At the r2SCAN level, AlTcTb (space group #74) shows an energy of the cheapest swap of two unlike atoms of 0.24 eV.
According to HSE06+SOC, MoW₂S₆ (space group #156) has a undoped Seebeck coefficient (900 K) of -120 μV/K.
According to r2SCAN+rVV10, Bi₁₄.₅W₁₂.₆Te₄.₄O₆₈.₅ glass (remark: a learned potential made the glass) has a Cahill-Pohl minimum thermal conductivity at 300 K of 0.47 W/(m K), a Cahill-Pohl minimum thermal conductivity at high temperature of 0.49 W/(m K), a longitudinal speed of sound of 2.72 km/s and a transverse speed of sound of 1.48 km/s.
According to HSE06+SOC, holes in TlKO (space group #12) has a Seebeck coefficient at 900 K (doping 1e+18 per cm³) of 744 μV/K, a Seebeck coefficient at 900 K (doping 1e+19 per cm³) of 546 μV/K, a Seebeck coefficient at 900 K (doping 1e+20 per cm³) of 349 μV/K and a Seebeck coefficient at 900 K (doping 1e+21 per cm³) of 160 μV/K.
According to PET-MAD-S 1.6 (machine-learned potential), ZnV₅ (space group #65) has a lowest optical phonon at the zone centre (negative if imaginary) of 109.1 cm⁻¹.
According to r2SCAN+U shifted to the HSE06 gap, TaFeO₄ (space group #65) has an onset of direct absorption at 1 per μm of 3.39 eV, a computed onset above band gap of 0.09 eV, an onset of direct absorption at 10 per μm of 4.08 eV, a direct absorption at 589 nm of 0.00 per μm and an efficiency of an ideal solar cell 0.5 μm thick by direct absorption of 0.9 %.
At the r2SCAN level, Ga₃AuLa₂ (space group #69) shows a states at Fermi level with spin-orbit coupling of 0.66 per eV per atom.
According to r2SCAN with hybrid band edges, the 4H-SiC–amorphous La₀.₆Y₀.₄O₁.₅ interface (remark: a learned potential made the glass; this method failed a lab check: barrier for electrons) has an electron barrier of 0.039 eV.
According to r2SCAN+U, FeVO₄·H₂O (space group #2) (remark: without LO-TO splitting) has a highest zone-center phonon frequency of 3564 cm⁻¹.
According to r2SCAN with HSE06 band edges, titanium at the tantalum position in TaBi₃O₇ (space group #2) (Wyckoff site 1a, x = 0, y = 0, z = 0) has a transition level above valence band (-1/-2) of 3.25 eV and a transition level below conduction band (-1/-2) of 0.48 eV.
According to r2SCAN+rVV10, DyErGeCl2 (space group P3m1) (remark: 4f levels left out) has an energy above hull of 0.0 meV/atom and a density of 6.13 g/cm³.
At the r2SCAN+rVV10 level, MnGeSe₃ (space group #148) (at T = 300 K) shows a median speed (heat carriers along the best direction) of 1.8 km/s and a median lifetime (heat carriers along the best direction) of 15 ps.